Computed values

| Crystal | Space group | Functional | Result |
|---|---|---|---|
| monoclinic CdTl$_2$K$_2$Cl$_6$ | C2/m, #12 | r²SCAN with spin–orbit coupling | valence-band spin splitting 0.00 meV; α (VB spin splitting) 0.00 eV Å; conduction-band spin splitting 0.00 meV; CB spin-splitting coefficient α 0.00 eV Å |
| rhombohedral HfBi$_2$CaO$_6$ | R3, #146 | r²SCAN with spin–orbit coupling | valence-band spin splitting 32 meV; conduction-band spin splitting 420 meV; CB spin-splitting coefficient α 1.3 eV Å |
| vysotskite (PdS) | P4$_2$/m, #84 | r²SCAN with spin–orbit coupling | valence-band spin splitting 0.00 meV; α (VB spin splitting) 0.00 eV Å; conduction-band spin splitting 0.00 meV; CB spin-splitting coefficient α 0.00 eV Å |
| orthorhombic ZnCeBa$_2$S$_5$ | Cmc2$_1$, #36 | r²SCAN with spin–orbit coupling | valence-band spin splitting 0.00 meV; conduction-band spin splitting 1 meV |